Simulation summary

- SnSSe in P2/m, free-standing 2D crystal, 1L: HSE06+D3 cleavage energy Ecl 0.21 J/m2
- PtTeSe4 in P-1, free-standing 2D crystal, 2-layer: rVV10 cleavage energy Ecl 0.47 J/m2
- Ca2HgI4 in R-3m, sheet, 2 layers: DFT (LDA) cleavage energy Ecl 0.12 J/m2
- BaSbSe2F in P2_1/c, free-standing 2D crystal, 2-layer: rVV10 cleavage energy Ecl 0.45 J/m2